We ran DFT (r2SCAN) on CaVO3F (space group P21/m, No. 11) and found that its heat of formation is -3.16 eV atom⁻¹. We ran MACE-MPA-0 (machine-learned potential) on La6Zr3O2 (space group I4/mmm, No. 139) and found that its lowest zone-center optical phonon frequency (negative if imaginary) is 19.19 cm-1. When KInThBr6 (space group P-31c, No. 163) is calculated with r2SCAN+rVV10, the electric field gradient (EFG) V_zz at bromine nuclei is -7.38 ×10²¹ V/m², the asymmetry parameter of the electric field gradient at Br is 0.56, the unsigned quadrupole coupling constant (QCC) of Br is 55.1 MHz and the highest nuclear quadrupole resonance frequency of bromine is 29.0 MHz. We ran DFT (r2SCAN) on NbVNi2 (space group Imma, No. 74) and found that its heat of formation is -0.11 eV atom⁻¹. We ran rev-vdW-DF2 on HgBr (space group I4/mmm, No. 139) (constrained to the HgCl lattice) and found that its direction-averaged hole mass m_h (harmonic mean) is 0.530 m_e. When Yb2FeC4 (space group Ibam, No. 72) is calculated with DFT (r2SCAN), the elastic stiffness constant C44 is 49.7 GPa, the elastic stiffness constant C55 is 59.5 GPa and the elastic stiffness constant C66 is 29.6 GPa. When Rh5Pt3 (space group P4/mmm) is calculated with DFT (r2SCAN), the plasma frequency is 7.42 eV, the RMS Fermi velocity is 4.61 ×10⁵ m/s, the resistivity–mean free path product (ρλ) is 4.47 ×10⁻¹⁶ Ω m², the smallest principal plasma frequency is 6.75 eV, the largest principal value of ω_p is 7.73 eV and the product of bulk resistivity and mean free path (ρ_0λ) along the optimal axis is 4.01 ×10⁻¹⁶ Ω m². We ran DFT (r2SCAN) on SrRh3P3 (space group C2/m, No. 12) and found that its volume-normalised absorption cross-section of a small spherical particle in water over 400–700 nm is 19 μm²/μm³ and its volume-normalised absorption cross-section of a small spherical particle in water over 700–1350 nm is 6.0 μm²/μm³. We ran DFT (r2SCAN) on CaPd5P (space group P4/mmm) and found that its incompressibility is 136 GPa. When BaMnBiF(100) (space group P4/nmm, No. 129) (terminated by BaMnBiF over BaMnBiF) is calculated with r2SCAN+rVV10, the outward relaxation of surface Ba atoms relative to the slab center is -0.15 Å, the outward relaxation of surface Mn atoms relative to the slab center is -0.37 Å, the outward relaxation of surface Bi atoms relative to the slab center is 0.18 Å and the outward relaxation of surface F atoms relative to the slab center is -0.12 Å. When cubic AlN (space group F-43m, No. 216) (temperature: 300) is calculated with Boltzmann equation in r2SCAN+rVV10, the average lattice thermal conductivity at 300 K (r2SCAN+rVV10) is 321.5 W/m-K, the lattice thermal conductivity along the least conductive direction at 300 K (BTE, r2SCAN) is 321.45 W/m-K, the κ_L,max/κ_L,min at 300 K (r2SCAN, BTE) is 1.00, the mean relative phonon linewidth at 300 K (BTE, r2SCAN) is 0.20 % and the ratio of coherence conductivity κ_c to total lattice thermal conductivity κ_L at 300 K (BTE with the r2SCAN functional) is 1.00 %. In experiments on AlN (wurtzite, P63mc), the thermal conductivity is 2.85 W/(cm K), or 285 W/(m K) (300 K, highest measured value). When a (010)-oriented surface of Sr3O2(AsO4) (space group Cmc21, No. 36) (terminated by 2 O over O, As and 2 Sr, from the bulk band edges) is calculated with DFT (r2SCAN), the surface electron affinity is 4.48 eV. When Zn2Sn2SbP3 (space group C2, No. 5) (T/K = 300) is calculated with r2SCAN+rVV10, the 50% thermal conductivity accumulation frequency at 100 nm grain size is 58 cm-1 and the 90% thermal conductivity accumulation frequency at 100 nm grain size is 120 cm-1. We ran r2SCAN+rVV10 on ordered Hg0.25Zn0.75Te(010) (space group Pmn21, No. 31) (terminated by Zn2Te2 over Te, from the bulk band edges) and found that its surface ionization energy is 5.30 eV. We ran r2SCAN+U on Cs2AgCeI6 (space group Fm-3m, No. 225) and found that its magnitude of the spin contribution to the cerium magnetic moment in the presence of SOC is 1.02 μ_B and its net spin moment μ_S from a spin-orbit calculation is 0.99 μB per formula unit. When C4H5CdN2O4P (space group P21/c, No. 14) is calculated with r2SCAN+rVV10, the nearest-neighbour bond length d(O–H) is 0.99 Å, the nearest-neighbour bond length d(C–H) is 1.08 Å, the nearest-neighbour bond length d(C–N) is 1.33 Å, the nearest-neighbour bond length d(P–O) is 1.52 Å and the nearest-neighbour bond length d(Cd–O) is 2.23 Å. We ran r2SCAN+rVV10 on C4H4O4N2 (space group P21/c, No. 14) and found that its E_above_hull is 704 meV atom⁻¹, its cohesive energy of the solid is 4.46 eV atom⁻¹ and its calculated density is 1.73 g/cm³. When LaRhIn (space group C2/m) is calculated with DFT (r2SCAN), the worst-axis resistivity scaling figure of merit ρ_0 × λ is 37.3 ×10⁻¹⁶ Ω m². We ran DFT (PBEsol) on BaCu (space group Cmcm, No. 63) and found that its electron-phonon coupling constant λ is 0.331 and its electron mean free path at 300 K is 6.450 nm. When TiHg2Cd (space group P4/mmm) is calculated with DFT (r2SCAN), the heat of formation is 0.00 eV atom⁻¹. We ran mBEEF on MgCo2Pb (space group P4/mmm, No. 123) (constrained to the MgCo2Sn lattice) and found that its magnetic moment is 0.32 μB per atom. When FeCN3H6Se2 (space group P-1) is calculated with r2SCAN+rVV10, the V/N is 12.7 A^3/atom. When K2TiSb2Se6 (space group C2/m, No. 12) is calculated with r2SCAN+rVV10, the ⟨V_Bader⟩(K) is 22.2 Å3, the ⟨V_Bader⟩(Ti) is 10.1 Å3, the ⟨V_Bader⟩(Sb) is 21.5 Å3 and the ⟨V_Bader⟩(Se) is 35.4 Å3. We ran DFT (r2SCAN) on SrYMgIn (space group F-43m, No. 216) and found that its absorptive part of the interband relative permittivity at 3 eV is 9.3 and its absorptive part of the interband relative permittivity at 5 eV is 3.9.